Computed values

monoclinic CsYFeS3 (P21/m) was studied in r2SCAN+rVV10, where its distance to the convex hull equals 31 meV/atom, its atomization energy per atom equals 4.84 eV per atom and its crystallographic density Dx equals 3.74 g/cm³.

Holes trapped by the film itself in amorphous O66.67Si16.67Zr16.67 (site average) was studied in hybrid DFT (HSE06) (remark: this method missed its lab check; a learned potential made the glass; only 2 of 6 sites gave a value), where its vertical trap level above the valence band edge for q = +2 → +1 equals 5.25 eV and its vertical CTL (+2 → +1) depth from the CBM equals 0.30 eV.